Calculated properties

Formula & Symmetry & Case & Theory & Remark & Result \\
\hline
Ca₂Cu₃ZnGa₄ & P-4m2 & - & r2SCAN & - & electronic density of states near the Fermi level (within about 0.4 eV) 0.379 states/eV per atom \\
Nb₆MoRu & Pmmm & - & r2SCAN & - & electronic density of states near the Fermi level (within about 0.4 eV) 0.713 states/eV per atom; ΔE vs. I4/mmm order 0.899 meV/atom \\
HfZrB₄ & Pmma & 2/2 superlattice & LDA & - & electronic density of states near the Fermi level (within about 0.4 eV) 0.097 states/eV per atom \\
Ti₄SiC₂ & Cmcm & - & LDA & - & electronic density of states near the Fermi level (within about 0.4 eV) 0.497 states/eV per atom \\
Au₂SnSb & Pmc2₁ & - & mBEEF & - & electronic density of states near the Fermi level (within about 0.4 eV) 0.411 states/eV per atom \\
TaNb₂Ir & P4₂/mmc & neutral nitrogen interstitial, 32-atom supercell & LDA & - & electronic density of states near the Fermi level (within about 0.4 eV) 0.688 states/eV per atom \\
Y₈Si₃Te₃Se & R-3m & neutral vacant tellurium site, 30-atom supercell & HSE06 & - & electronic density of states near the Fermi level (within about 0.4 eV) 0.372 states/eV per atom \\
NaCrF₆ & Fm-3m & - & LDA & doubtful: the average over energy may be far from the value at the Fermi level itself, and can even change the other way & electronic density of states near the Fermi level (within about 0.4 eV) 0.522 states/eV per atom \\
Ta₄AlC₃ & P6₃/mmc & magnesium-on-tantalum substitution (6-fold site), x_Mg = 4.17% & r2SCAN+SOC & - & electronic density of states near the Fermi level (within about 0.4 eV) 0.241 states/eV per atom \\
Ta₄Se₃S₅ & Cm & ordered Cm structure with 58% unlike-atom pairs & rVV10 & - & electronic density of states near the Fermi level (within about 0.4 eV) 0.483 states/eV per atom \\
RhCu & P4/nmm & neutral antisite copper on the rhodium sublattice, 32-atom supercell & HSE06 & - & electronic density of states near the Fermi level (within about 0.4 eV) 0.573 states/eV per atom \\
Mn₂Co₄AlSi & C2/m & - & HSE06 & - & electronic density of states near the Fermi level (within about 0.4 eV) 0.549 states/eV per atom; electron spin polarization in an energy window around EF -36.30 %; largest on-site spin moment 3.531 μ_B \\